Calculations on SrLaCu2 (R3m) with r2SCAN+rVV10 yield a B_0 of 31 GPa.
Calculations on Ag1 Cd2 Ga1 S4 (I-42m, #121) with r²SCAN yield a B_0 of 64 GPa.
Calculations on O1 Ti1 Zr3 (Pm-3m, #221) with r²SCAN yield a B_0 of 138 GPa.
With r²SCAN, we obtain for O6 Pt1 Rh1 Sb1 (P-31c, #163) a B_0 of 210 GPa.
Calculations on Ba8 Bi4 O17 (P1, #1) with r²SCAN yield a B_0 of 79 GPa.
Calculations on B2 Fe2 Mg1 (I4/mmm, #139) with PBEsol (remark: not the ground state) yield a B_0 of 205 GPa.
Calculations on As3 Fe2 Na3 Rh1 (Pmmn, #59) with r²SCAN yield a B_0 of 49 GPa.
Calculations on Ga3 Mn2 (P4/m, #83) with r²SCAN yield a B_0 of 91 GPa.
Calculations on Au2 Pd5 Zn1 (I4/mmm, #139) with r²SCAN yield a B_0 of 173 GPa.
Calculations on As4 Ca3 Pd2 Zn2 (P-3m1, #164) with r²SCAN yield a B_0 of 72 GPa.
Calculations on Co6 Ge6 Mg1 (P6/mmm, #191) with r²SCAN yield a B_0 of 176 GPa.
Calculations on Sr4N2F5 (Immm) with r²SCAN yield a B_0 of 63 GPa.
Calculations on Ca3AgIn12 (P4/mmm) with r²SCAN yield a B_0 of 43 GPa.
With r2SCAN+rVV10, we obtain for S2 Ta3 (I4/mmm, #139) a B_0 of 82 GPa.
Calculations on Ag1 Cl4 F2 Fr1 Sn1 (C2, #5) with r²SCAN yield a B_0 of 12 GPa.
With r²SCAN, we obtain for ErAl2Si2 (P-3m1) a B_0 of 86 GPa.